IrLa<sub>2</sub>PtZn<sub>4</sub> (space group Amm2); DFT-r2SCAN; imaginary part of the interband dielectric function at 0.5 eV: 53; imaginary part of the interband dielectric function at 0.75 eV: 36; imaginary part of the interband dielectric function at 1 eV: 28; imaginary part of the interband dielectric function at 1.25 eV: 24; imaginary part of the interband dielectric function at 1.5 eV: 20; imaginary part of the interband dielectric function at 2 eV: 18
CoAuZn6 (space group C2/m); DFT-r2SCAN; computed electronic band gap E<sub>g</sub> with SOC included: 0.00 eV